Simulation summary

With r2SCAN+U, we obtain for triclinic Er$_{2}$Co(SO$_{4}$)$_{2}$(TeO$_{3}$)$_{2}$ in P$\bar{1}$, No. 2 (remark: 4f levels left out) an energy above hull of 0.0 meV/atom, a density of 5.54 g/cm³, a net moment without 4f moments of 3 μB per formula unit and a formation energy with spin-orbit coupling of -2.147 eV/atom.
With r2SCAN+U, we obtain for tetragonal KCuCl$_{2}$F in I4/mcm, No. 140 an energy above hull of 30 meV/atom and a density of 3.16 g/cm³.
With r²SCAN, we obtain for monoclinic Ti$_{9}$SnO$_{20}$ in C2/m, No. 12 an energy above hull of 23 meV/atom, a cohesive energy of 6.57 eV/atom, a density of 4.54 g/cm³ and a formation energy with spin-orbit coupling of -3.157 eV/atom.
Calculations on defect chalcopyrite CdAl2S4 in I-4 with r²SCAN yield an energy above hull of 0.0 meV/atom, a cohesive energy of 4.03 eV/atom and a density of 3.07 g/cm³. In the lab, it shows a density of 3.062 g/cm³ (tetragonal, calculated from X-ray cell).
Calculations on monoclinic RbCoTiS$_{3}$ in P2$_{1}$/m, No. 11 with r²SCAN yield an energy above hull of 1 meV/atom, a cohesive energy of 4.46 eV/atom and a density of 3.68 g/cm³.
Calculations on Bi2GeO5 in Cm with r²SCAN yield an energy above hull of 117 meV/atom, a cohesive energy of 4.25 eV/atom, a density of 7.28 g/cm³ and a formation energy with spin-orbit coupling of -1.312 eV/atom.
Calculations on monoclinic Rb$_{3}$LaU$_{2}$Te$_{6}$ in C2/m, No. 12 with r2SCAN+rVV10 yield an energy above hull of 0.0 meV/atom, a cohesive energy of 4.23 eV/atom, a density of 5.74 g/cm³ and a formation energy with spin-orbit coupling of -1.387 eV/atom.
With r2SCAN+U, we obtain for InAlW2O8 in P-3m1 an energy above hull of 119 meV/atom and a density of 5.40 g/cm³.
With r2SCAN+rVV10, we obtain for rhombohedral AcMgGeCl in R$\bar{3}$m, No. 166 an energy above hull of 8 meV/atom, a cohesive energy of 4.18 eV/atom, a density of 5.40 g/cm³ and a formation energy with spin-orbit coupling of -1.417 eV/atom.
With r2SCAN+rVV10, we obtain for trigonal SrCa$_{2}$As$_{2}$ in P$\bar{3}$m1, No. 164 an energy above hull of 0.0 meV/atom, a cohesive energy of 3.90 eV/atom and a density of 3.49 g/cm³.
With r2SCAN+rVV10, we obtain for triclinic C$_{10}$H$_{8}$ClMnN$_{3}$O$_{2}$ in P$\bar{1}$, No. 2 an energy above hull of 225 meV/atom, a cohesive energy of 5.12 eV/atom and a density of 1.85 g/cm³.
Calculations on cubic Rb$_{2}$TlInF$_{6}$ in Fm$\bar{3}$m, No. 225 with r²SCAN yield an energy above hull of 31 meV/atom, a cohesive energy of 3.84 eV/atom, a density of 4.92 g/cm³ and a formation energy with spin-orbit coupling of -2.700 eV/atom.
Calculations on Ba3PuTi2O9 in P-3m1 with r²SCAN yield an energy above hull of 19 meV/atom, a cohesive energy of 6.32 eV/atom, a density of 7.06 g/cm³ and a formation energy with spin-orbit coupling of -3.381 eV/atom.
With r2SCAN+U, we obtain for orthorhombic RaMnO$_{2}$Br in Cmcm, No. 63 an energy above hull of 0.0 meV/atom, a density of 5.53 g/cm³ and a formation energy with spin-orbit coupling of -2.404 eV/atom.
With r²SCAN, we obtain for triclinic CaTh(PO$_{4}$)$_{2}$ in P$\bar{1}$, No. 2 an energy above hull of 0.0 meV/atom, a cohesive energy of 6.34 eV/atom, a density of 5.34 g/cm³ and a formation energy with spin-orbit coupling of -3.218 eV/atom. In the lab, CaTh(PO4)2 (brabantite, monazite type, P21/c) shows a density of 5.27 g/cm³ (calculated from cell).
With r²SCAN, we obtain for tetragonal Rb$_{4}$IO$_{5}$ in I4, No. 79 an energy above hull of 63 meV/atom, a cohesive energy of 3.07 eV/atom, a density of 4.47 g/cm³ and a formation energy with spin-orbit coupling of -1.221 eV/atom.
Calculations on trigonal ordered W$_{0.5}$Mo$_{0.5}$Te$_{1.5}$Se$_{0.5}$ in P3m1, No. 156 with r2SCAN+rVV10 yield an energy above hull of 34 meV/atom, a cohesive energy of 4.40 eV/atom, a density of 8.44 g/cm³ and a formation energy with spin-orbit coupling of -0.283 eV/atom.
Calculations on orthorhombic GeP$_{2}$ in Pbam, No. 55 with r2SCAN+rVV10 yield an energy above hull of 3 meV/atom, a cohesive energy of 3.73 eV/atom and a density of 3.50 g/cm³.
Calculations on trigonal RbTlIrF$_{6}$ in P$\bar{3}$1c, No. 163 with r²SCAN yield an energy above hull of 44 meV/atom, a cohesive energy of 3.81 eV/atom, a density of 6.19 g/cm³ and a formation energy with spin-orbit coupling of -2.126 eV/atom.
Calculations on monoclinic Rb$_{2}$Tl$_{2}$CdF$_{6}$ in C2/m, No. 12 with r²SCAN yield an energy above hull of 62 meV/atom, a cohesive energy of 3.47 eV/atom, a density of 5.54 g/cm³ and a formation energy with spin-orbit coupling of -2.347 eV/atom.
Calculations on orthorhombic SrCu$_{2}$GeSe$_{4}$ in Pmn2$_{1}$, No. 31 with r2SCAN+rVV10 yield an energy above hull of 80 meV/atom, a cohesive energy of 3.87 eV/atom and a density of 5.16 g/cm³. Experimentally, SrCu2GeSe4 (orthorhombic, Ama2) has a density of 5.279 g/cm³ (single crystal, from X-ray cell).
With r²SCAN, we obtain for monoclinic Li$_{2}$PmSmSe$_{4}$ in P2/m, No. 10 (remark: 4f levels left out) an energy above hull of 0.0 meV/atom and a density of 5.32 g/cm³.
With r2SCAN+rVV10, we obtain for Ba2PdPH in P21/m an energy above hull of 33 meV/atom, a cohesive energy of 3.88 eV/atom and a density of 5.49 g/cm³.
Calculations on tetragonal LaPaN$_{2}$Se in I4mm, No. 107 with r²SCAN yield an energy above hull of 48 meV/atom, a cohesive energy of 6.52 eV/atom, a density of 8.08 g/cm³ and a formation energy with spin-orbit coupling of -2.053 eV/atom.